{"formula": "Y2In3Ge3", "sg": "Pmmm", "xc": "r2SCAN", "ε″ (interband, 3 eV)": 13, "ε″ (interband, 5 eV)": 6.3}
{"formula": "AgGaS2", "sg": "R3m, No. 160", "xc": "LDA", "directionally averaged hole effective mass (harmonic mean) [m_0]": 0.575}
{"formula": "In8Mg3", "sg": "C2/m, No. 12", "xc": "r2SCAN", "real part of the dielectric constant at a wavelength of 633 nm": -42, "imaginary permittivity ε″ at 633 nm": 17}
{"formula": "Ge2O7Y2", "sg": "C2/m, No. 12", "case": "(111) face", "xc": "r²SCAN+rVV10", "surface energy per unit area [J/m^2]": 1.37}
{"formula": "BaNPd", "sg": "P42/mmc, No. 131", "xc": "r2SCAN", "wavelength of the reflectance dip [nm]": 510, "reflectance at the local minimum of the reflection spectrum [%]": 19}
{"formula": "As3B3InSb", "sg": "Pm, No. 6", "xc": "r2SCAN", "average volume per atom [A^3/atom]": 18.0}
{"formula": "Si0.38Ba0.35B0.27O1.52 glass", "xc": "r²SCAN+rVV10", "remark": "a learned potential made the glass", "average Born effective charge of B [e]": 2.12, "average Born effective charge of Ba [e]": 2.64, "average Born effective charge of O [e]": -1.76, "average Born effective charge of Si [e]": 3.08}
{"formula": "Hf2InTi", "sg": "P4/mmm, No. 123", "xc": "r2SCAN", "mean Bader atomic volume of hafnium [Å³]": 20.3, "mean Bader atomic volume of titanium [Å³]": 15.1, "mean Bader atomic volume of indium [Å³]": 26.6}
{"formula": "CrF6Fr", "sg": "R-3m, No. 166", "case": "ferromagnetic", "xc": "PBEsol", "formation enthalpy [eV/atom]": -2.49}
{"formula": "Cu2AuSn2", "sg": "P3m1", "xc": "PET-OMat-S (machine-learned potential)", "bulk modulus K [GPa]": 82}
{"formula": "O7Ti4", "sg": "C2/m, No. 12", "case": "spin-orbit: if heavy", "xc": "r2SCAN", "Allen-Dynes logarithmic average frequency ω_ln (r2SCAN, any SOC correction included) [meV]": 28.9, "London magnetic penetration depth of the defect-free crystal (r2SCAN plus any SOC correction) [nm]": 108, "ξ_0 (clean limit, r2SCAN + any SOC correction) [nm]": 203, "spread of the SC gap Δ(k) over the FS (r2SCAN, incl. any SOC correction) [%]": 170, "electron–phonon coupling constant times mean square phonon energy (r2SCAN, including any spin–orbit correction) [meV²]": 606}
{"formula": "Pt3RhY4", "sg": "Pmm2, No. 25", "case": "(011) face, outermost layer half a layer of Pt, subsurface Pt, Y, Y and Pt and, on the other side, outermost layer half a layer of Pt, subsurface Y, Y and Rh", "xc": "r2SCAN", "mean specific surface energy [J/m^2]": 1.53, "tensile surface stress averaged over both faces and all in-plane directions [N/m]": 0.7}
{"formula": "OSn2", "sg": "P-1, No. 2", "xc": "r²SCAN+rVV10", "formation enthalpy [eV/atom]": -0.93}
{"formula": "Ni3Rh3Ti2", "sg": "Pmmm, No. 47", "xc": "r2SCAN", "remark": "metallic, and in good metals electrons carry most of the heat", "Pugh's ductility index (B/G)": 1.96, "longitudinal sound velocity [km/s]": 6.32, "speed of sound (transverse waves) [km/s]": 3.48, "average elastic wave velocity v_m [km/s]": 3.88, "characteristic Debye temperature Θ [K]": 494, "minimal lattice thermal conductivity (k_min) [W/m·K]": 1.4}
{"formula": "2H-WTe2", "sg": "P63/mmc", "case": "F on Te's site, in the growth that favours it most", "xc": "r²SCAN+rVV10 with HSE06 band edges", "formation energy for E_F in the middle of the band gap [eV]": 2.36}
{"formula": "C19H11NO2RuS", "sg": "P-1, No. 2", "xc": "HSE06", "calculated smallest direct gap [eV]": 3.24, "calculated band gap with SOC [eV]": 3.22}
{"formula": "FLi4O4V", "sg": "Cc, No. 9", "xc": "HSE06", "electron Fermi-surface complexity factor calculated with the HSE06 hybrid functional": 1.4, "minimum eigenvalue of the electron effective mass tensor at the HSE06 level [m_0]": 6.44, "smallest HSE06 direct gap between the first and second conduction bands near the band edge [eV]": 0.03, "assured electron complexity factor (HSE06)": 1.4, "assured electron DOS mass m_de calculated with the HSE06 hybrid functional [m_0]": 9.53, "smallest vertical energy difference, up to 5 eV, between the electron band and the next band near the conduction band edge in HSE06 [eV]": 0.03}
{"formula": "BiNi2Sn", "sg": "Pmmn, No. 59", "xc": "r2SCAN", "ε″ (interband, 0.5 eV)": 92, "ε″ (interband, 0.75 eV)": 49, "ε″ (interband, 1 eV)": 33, "ε″ (interband, 1.25 eV)": 24, "ε″ (interband, 1.5 eV)": 22, "ε″ (interband, 2 eV)": 15}
{"formula": "ZrW3O8", "sg": "Pm-3m", "xc": "r²SCAN+U", "largest atomic magnetic moment [Bohr magnetons]": 1.13, "net magnetization [T]": 0.56, "energy change from FM to the most stable non-FM ordering [meV per magnetic atom]": 11}
{"formula": "C20H28Br2N8", "sg": "P-1, No. 2", "xc": "r²SCAN+rVV10", "electron DOS effective mass [m_0]": 2.7, "N_C (300 K) [cm⁻³]": 1.1e+20, "energy difference between the first and second conduction bands [eV]": 0.75, "hole eff. mass [m_0]": 3.8, "hole DOS effective mass [m_0]": 4.9, "effective density of states for holes at room temperature [cm⁻³]": 2.7e+20}
{"formula": "O6ScY3", "sg": "Ia-3, No. 206", "case": "(111) face, outermost layer 3 O, subsurface 3 O and 3 O, from the bulk band edges", "xc": "HSE06", "valence band maximum below the vacuum level [eV]": 6.89}
{"formula": "MgRh3", "sg": "Imm2, No. 44", "xc": "r²SCAN+DMFT at 600 K with a fixed double counting, paramagnetic", "DMFT-calculated electronic gap of the paramagnet [eV]": 0.0, "ratio of the DMFT effective mass to the band mass": 1.19, "γ per formula unit (DMFT) [mJ/(mol K²)]": 6.3, "largest equal-time local moment ⟨m_z²⟩^(1/2) from dynamical mean-field theory (DMFT) [Bohr magnetons]": 1.21, "maximum persistent local magnetic moment along one axis in the paramagnetic state (DMFT) [Bohr magnetons]": 0.09}
{"formula": "CrTi4Se8", "sg": "R-3m", "xc": "r2SCAN", "Cr 3d contribution to N(E_F) in states per eV per Cr atom": 0.91, "Ti 3d contribution to N(E_F) in states per eV per Ti atom": 1.01, "Se 4p contribution to N(E_F) in states per eV per Se atom": 0.094}
{"formula": "Cl6CsCuV", "sg": "C2, No. 5", "xc": "r²SCAN + SOC", "orbital magnetic moment of copper with spins along the b axis [Bohr magnetons]": 0.023, "orbital magnetic moment of vanadium with spins along the b axis [Bohr magnetons]": -0.033}
{"formula": "FeIr2Rh", "sg": "P4/mmm, No. 123", "xc": "r2SCAN", "net magnetic moment μ [μB per atom]": 0.00}
{"formula": "stack of two BiSbTe3 monolayers", "xc": "r²SCAN+rVV10", "remark": "this method failed a lab check: work of separation", "interfacial work of separation [J/m^2]": 0.310}
{"formula": "Q-phase NaNbO3", "xc": "r2SCAN", "energy separation ΔE to the next valence band [eV]": 0.00}
{"formula": "CuS2Y", "sg": "Pnma, No. 62", "case": "H interstitial, growth conditions most conducive to defect formation", "xc": "r²SCAN with HSE06 band edges", "formation energy for E_F in the middle of the band gap [eV]": 1.64}
{"formula": "C7H3NO6U", "sg": "P21/c, No. 14", "xc": "r²SCAN+rVV10 shifted to the HSE06 gap", "energy at which direct absorption first reaches 1 per micrometre [eV]": 4.30, "calculated onset–gap separation (E_onset − E_gap) [eV]": 0.11, "energy at which direct absorption first reaches 10 per micrometre [eV]": 4.61, "α_dir(589 nm) [per μm]": 0.00, "theoretical maximum power conversion efficiency of a 0.5 μm thick solar cell from direct absorption [%]": 0.0}
{"formula": "EuMn2O8", "sg": "P-3m1", "xc": "r²SCAN+rVV10", "formation enthalpy [eV/atom]": -1.72}
{"formula": "Lu2WO6", "sg": "P212121", "case": "N on O's site, site 4a at 0.18 0.64 0.82, in the growth that favours it most", "xc": "r²SCAN with HSE06 band edges", "remark": "further charges may be stable", "energy of formation for net charge +3 with the electron chemical potential at the VBM [eV]": -2.11, "energy of formation for net charge +2 with the electron chemical potential at the VBM [eV]": -0.99, "energy of formation for net charge +1 with the electron chemical potential at the VBM [eV]": 0.74, "energy of formation for net charge 0 with the electron chemical potential at the VBM [eV]": 2.52, "energy of formation for net charge -1 with the electron chemical potential at the VBM [eV]": 4.68}
{"formula": "FH4Li5", "sg": "C2/m, No. 12", "xc": "HSE06", "remark": "doubtful: it includes the strain energy of another functional's geometry", "formation enthalpy [eV/atom]": -0.96}